DFT results

According to r²SCAN, hexagonal Rh$_6$NaSi$_3$B (P$\bar{6}$m2) has a cell volume (11 atoms) of 149.1 Å³ and a volume per atom of 13.55 Å³.

At the r²SCAN level, CaLaPt (P4/mmm) shows a unit-cell volume (3 atoms) of 99.87 Å³.

At the GGA-PBEsol level, orthorhombic Ni$_3$PdCoFe$_3$ (Pmm2) shows a volume of the unit cell of 90.39 Å³ and a number of formula units Z of 1.

At the HSEsol+SOC level, MnP-type IrSi shows a cell volume V (Z = 4) of 109.4 Å³.

At the GGA-PBEsol level, monoclinic In$_7$P$_4$As$_3$ (Cm) shows a unit cell volume (28 atoms) of 739.7 Å³.

At the GGA-PBEsol level, tetragonal Rh$_4$CsGe$_2$As (P4/nmm) shows a volume of the unit cell (16 atoms) of 326.1 Å³.

At the HSE level, PbN3Br (Pnma, no. 62) shows a volume of the conventional unit cell (20 atoms) of 404.0 Å³ and a volume per atom of 20.20 Å³.

At the PBE+D3 level, orthorhombic PbCl$_2$ shows a conventional cell volume (12 atoms) of 314.6 Å³ and a volume per atom of 26.22 Å³.

According to r²SCAN+D3(BJ), TeS2 (C2) (remark: doubtful: it relaxed to a cell whose proportions differ from the given one's by over 8%) has a volume of the conventional unit cell (Z = 2) of 162.5 Å³.

At the r²SCAN level, monoclinic AuRbCsF$_6$ (Cm) shows a conventional cell volume of 324.8 Å³ and a number of atoms in the cell of 18.

At the SCAN+rVV10 level, orthorhombic AgNiF$_4$ (Cmmm) (remark: doubtful: the cells may be in different spin or electronic states, so their differences needn't come from the stated change) shows a unit cell volume (12 atoms) of 149.7 Å³.

According to r²SCAN+D3(BJ), trigonal Pt$_3$TiS$_3$Se$_5$ (P3m1) has a unit cell volume (Z = 1) of 247.6 Å³.